r²SCAN+D3(BJ) run on HfVSe4 (#11) finished: average layer-to-layer distance = 6.167 Å